First-principles data

We ran r2SCAN + SOC on orthorhombic FeMo2Nb3 in Cmmm, #65 and found that its m_L(Fe) with spins along the c direction is 0.056 Bohr magnetons and its μ_orb of Fe (spins ∥ b) is 0.055 Bohr magnetons.

We ran r2SCAN+rVV10 on a (0001)-oriented surface of rhombohedral GaInGe2Te in R3m, #160 and found that its surface energy is 0.24 J m⁻².

When rhombohedral InCu2RuY4 in R-3m, #166 is calculated with r2SCAN (remark: metallic, and in good metals electrons carry most of the heat), the bulk-to-shear modulus ratio is 2.47, the speed of longitudinal sound waves is 4.31 km/s, the transverse elastic wave velocity v_t is 2.21 km/s, the average sound speed v_avg is 2.48 km/s, the Debye temperature is 263 K and the κ_ph,min is 0.62 W m-1 K-1.

We ran r2SCAN on Y2CoZn3 in Cm (remark: metallic, and in good metals electrons carry most of the heat) and found that its bulk-to-shear modulus ratio is 2.29, its speed of longitudinal sound waves is 4.24 km/s, its transverse elastic wave velocity v_t is 2.23 km/s, its average sound speed v_avg is 2.49 km/s, its Debye temperature is 277 K and its κ_ph,min is 0.68 W m-1 K-1.

When Ti7Zn3 in C2/m is calculated with r2SCAN, the largest on-site spin moment (sphere-integrated) is 0.71 Bohr magnetons.

We ran r2SCAN on tetragonal PtCr2VN in P4/mmm, #123 and found that its N 2p orbital occupancy per atom is 4.2 and its mean energy of the filled nitrogen 2p states measured from the Fermi level is -6.18 eV.

When triclinic MnHg2TlCl8 in P-1, #2 is calculated with HSE06, the calculated smallest valence-to-conduction band separation at the same k-point is 2.26 eV and the calculated band gap in the presence of spin-orbit coupling is 2.25 eV.

We ran r2SCAN on tetragonal In2Ag2ScYLi2 in P-4m2, #115 and found that its ε′(633 nm) is 7.5 and its imaginary dielectric function ε_2(633 nm) is 18.

We ran PBEsol on tetragonal ordered Mg0.25Cd0.5Zn0.25S in P-42m, #111 and found that its Debye temperature (elastic) is 267.4 K.

When Li3Ni3IO8 in R-3m is calculated with r2SCAN+U, the shortest I–O distance is 1.89 Å, the shortest Ni–O distance is 2.03 Å and the shortest Li–O distance is 2.12 Å.

We ran r2SCAN on rhombohedral AlGa2Ni4Mn in R-3m, #166 and found that its theoretical density is 7.95 g/cm3, its signed distance to the hull of all other phases (positive above) is 20 meV per atom, its cohesive energy (E_coh) is 4.33 eV/atom and its Fermi-level density of states is 0.46 per eV per atom.

When rhombohedral CrFrS2 in R-3m, #166 is calculated with MS2, the directionally averaged hole effective mass (harmonic mean) is 0.707 m₀ and the maximum atom-resolved spin moment is 2.980 Bohr magnetons.